Computed values

Within r²SCAN+rVV10, InPd3Sr2Sb4 (#115) is found to have a states at Fermi level with spin-orbit coupling of 0.34 per eV per atom.
MnNaBr5 (#2) was studied in HSE06, where its sizes of the largest moments within atomic spheres (Mn) equals 3.91 μB and its sizes of the largest moments within atomic spheres (Br) equals 0.33 μB.
Within PBEsol, Zn6GeO8 (Fm-3m) (at 6 GPa) is found to have a volume of 12.8 Å³ per atom.
Within r²SCAN, IrIn4S (Imma) is found to have an electrons per atom (filled shells, S 3p) of 4.6 and a band centre from the Fermi level (filled shells, S 3p) of -4.06 eV.
Tl6Co5Mn (#65) (+2% biaxial strain in the (001) plane) was studied in PBEsol, where its magnetic moment equals 0.64 μB per atom.
Within r²SCAN+rVV10, Te4O9 (#148) is found to have a barrier to sliding of 18.37 meV/Å² and a barrier to sliding, at the harder gap if there are two of 18.37 meV/Å².
K2CuMn2S4H (#8) was studied in r²SCAN, where its volume equals 21.1 Å³ per atom.
Within PBEsol, CdNa2Cs2P2 (#166) is found to have a hole mass (harmonic mean over directions) of 1.810 m_e, a shear modulus (Hill average) of 4.89 GPa, a Young's modulus (Hill average) of 13.33 GPa, an elastic constant C11 of 26.85 GPa and an elastic constant C12 of 9.73 GPa.